Calculated properties

Calculations on defect chalcopyrite HgAl2Te4 with r2SCAN yield a lattice thermal conductivity along a at 300 K by the Boltzmann equation in r2SCAN of 1.87 W/(m K), a lattice thermal conductivity along b at 300 K by the Boltzmann equation in r2SCAN of 1.87 W/(m K), a lattice thermal conductivity along c at 300 K by the Boltzmann equation in r2SCAN of 1.81 W/(m K), a free path beyond which half of the heat is carried at 300 K by the Boltzmann equation in r2SCAN of 95.5 nm, a mean lattice thermal conductivity with one isotope of each element at 300 K by the Boltzmann equation in r2SCAN of 1.87 W/(m K) and a share of the heat-carrying phonons' scattering that is by four-phonon collisions at 300 K by the Boltzmann equation in r2SCAN of 13.0 %. Calculations on V on La's site in amorphous La2Si2O7 (mean over sites) with HSE06 (remark: this method failed its lab check; a learned potential made the glass) yield a transition level above valence band (+2/+1) of 1.45 eV, a transition level below conduction band (+2/+1) of 4.38 eV, a transition level above valence band (+1/0) of 2.56 eV, a transition level below conduction band (+1/0) of 3.27 eV, a transition level above valence band (0/-1) of 3.87 eV and a transition level below conduction band (0/-1) of 1.97 eV.